Computed values

2H-TaTe2 / r²SCAN+rVV10 / barrier to sliding: 2.23 meV/Å² / barrier to sliding, at the harder gap if there are two: 2.23 meV/Å²
InSb3Te6 in R-3m / r²SCAN+rVV10 / barrier to sliding: 2.09 meV/Å²
rhombohedral Bi3Te4 in No. 166 / r²SCAN+D4 / barrier to sliding: 3.97 meV/Å² / barrier to sliding, at the harder gap if there are two: 3.97 meV/Å²
monoclinic Sb2AsS2 in No. 12 / r²SCAN+D3 / barrier to sliding: 6.74 meV/Å² / barrier to sliding, at the harder gap if there are two: 6.74 meV/Å²